When Cs5BaI6 (C2/m) is calculated with r²SCAN+rVV10, the unit cell volume (24 atoms) is 1279 Å³. We ran RPBE on vacancy-ordered double perovskite Cs2SnBr6 and found that its unit cell volume is 1663 Å³ and its number of atoms in the cell is 36. We ran PET-OMAD-S (machine-learned potential) on B4SbP3 (P-43m, #215) and found that its unit cell volume (8 atoms) is 103.4 Å³. We ran r2SCAN on bixbyite Y2O3 and found that its unit cell volume (Z = 16) is 1194 Å³. We ran OFR2 on AgBiP2S6 (P-1, #2) and found that its unit cell volume is 442.4 Å³ and its number of formula units Z is 2. When Cs2MgPbS4 (I-42m, #121) is calculated with SevenNet-l3i5 (machine-learned potential), the unit cell volume (Z = 2) is 520.3 Å³. We ran r²SCAN+rVV10 on Sc3AlO6 (Ia-3) and found that its unit cell volume (Z = 8) is 880.0 Å³. We ran r2SCAN on MnInGaAlO6 (P1, #1) and found that its unit cell volume (Z = 1) is 113.2 Å³ and its volume per atom is 11.32 Å³. When GaSi2VO8 (I-4m2, #119) is calculated with LDA, the unit cell volume is 220.0 Å³, the number of formula units Z is 2 and the volume per atom is 9.166 Å³. When Ag3SCl (P21) is calculated with r2SCAN, the unit cell volume is 217.0 Å³ and the number of atoms in the cell is 10. We ran r2SCAN on RbYSe2 (R-3m, #166) and found that its unit cell volume (hexagonal axes) is 368.8 Å³ and its number of formula units Z is 3. We ran r2SCAN on In4S3 (C2/m, #12) and found that its unit cell volume is 915.3 Å³ and its number of atoms in the cell is 28. When TiWSi4 (F222, #22) is calculated with LDA, the unit cell volume (24 atoms) is 318.8 Å³. We ran r²SCAN+rVV10 on LiIn4P3TeS (Imm2, #44) and found that its unit cell volume is 521.8 Å³, its number of atoms in the cell is 20 and its volume per atom is 26.09 Å³. When β-Ge3N4 is calculated with PBE, the unit cell volume is 177.9 Å³, the number of formula units Z is 2 and the volume per atom is 12.71 Å³. When Li2SiO3 (Cmc2_1, #36) is calculated with PBE, the unit cell volume is 243.1 Å³ and the number of formula units Z is 4.